| Crystal | Symmetry | Functional | Result |
|---|---|---|---|
| Ag9InGa2 | P4/mmm | r²SCAN | Ag 4d partial density of states at the Fermi level per eV per Ag atom 0.055; In 5s partial density of states at the Fermi level per eV per In atom 0.13; In 5p partial density of states at the Fermi level per eV per In atom 0.56; Ga 4s partial density of states at the Fermi level per eV per Ga atom 0.12; Ga 4p partial density of states at the Fermi level per eV per Ga atom 0.65 |
| Hf$_{3}$Zr$_{2}$Bi$_{2}$ | C2/m, no. 12 | r²SCAN | Hf 5d partial density of states at the Fermi level per eV per Hf atom 0.88; Zr 4d partial density of states at the Fermi level per eV per Zr atom 0.78; Bi 6s partial density of states at the Fermi level per eV per Bi atom 0.014; Bi 6p partial density of states at the Fermi level per eV per Bi atom 0.096 |
| Y$_{4}$CoIn | C2/c, no. 15 | r²SCAN | Y 4d partial density of states at the Fermi level per eV per Y atom 0.75; Co 3d partial density of states at the Fermi level per eV per Co atom 0.37; In 5s partial density of states at the Fermi level per eV per In atom 0.019; In 5p partial density of states at the Fermi level per eV per In atom 0.46 |
| SrPd$_{2}$SnSb | P4/nmm, no. 129 | r²SCAN | Sr 4d partial density of states at the Fermi level per eV per Sr atom 0.42; Pd 4d partial density of states at the Fermi level per eV per Pd atom 0.31; Sn 5s partial density of states at the Fermi level per eV per Sn atom 0.084; Sn 5p partial density of states at the Fermi level per eV per Sn atom 0.37; Sb 5s partial density of states at the Fermi level per eV per Sb atom 0.037; Sb 5p partial density of states at the Fermi level per eV per Sb atom 0.63 |
| Ce$_{3}$Rh$_{2}$Ge$_{2}$ | Pbcm, no. 57 | r²SCAN | Ce 5d partial density of states at the Fermi level per eV per Ce atom 0.46; Ce 4f partial density of states at the Fermi level per eV per Ce atom 1.58; Rh 4d partial density of states at the Fermi level per eV per Rh atom 0.27; Ge 4s partial density of states at the Fermi level per eV per Ge atom 0.011; Ge 4p partial density of states at the Fermi level per eV per Ge atom 0.25 |
| Sr8Ag3Au2 | Cmmm | r²SCAN | Sr 4d partial density of states at the Fermi level per eV per Sr atom 0.97; Ag 4d partial density of states at the Fermi level per eV per Ag atom 0.028; Au 5d partial density of states at the Fermi level per eV per Au atom 0.039 |
| NH$_{4}$InI$_{3}$ | Pmm2, no. 25 | r2SCAN+rVV10 | N 2p partial density of states at the Fermi level per eV per N atom 0.00; H 1s partial density of states at the Fermi level per eV per H atom 0.002; In 5s partial density of states at the Fermi level per eV per In atom 0.40; In 5p partial density of states at the Fermi level per eV per In atom 0.093; I 5p partial density of states at the Fermi level per eV per I atom 0.14 |
| Mg$_{4}$PdPt$_{2}$ | R$\bar{3}$m, no. 166 | r²SCAN | Pd 4d partial density of states at the Fermi level per eV per Pd atom 0.13; Pt 5d partial density of states at the Fermi level per eV per Pt atom 0.12 |